r2SCAN meta-GGA predicts that the interchange of one Cu atom and one Zn atom in Sr9Cu2Zn4O14 (space group C2/m) (charge: 0) has an energy to exchange two nearby atoms of 1.71 eV.